r2SCAN, with a whole hole gives orthorhombic F1 Li2 N2 Ta1 (Pmmn, #59) a cross-section at the first peak of the N K edge with a whole hole of 1.279 Mb, a first peak of the N K edge with a whole hole of 397.81 eV, a first inflection of the N K edge with a whole hole of 397.0 eV and a tallest peak of the N K edge with a whole hole of 402.9 eV.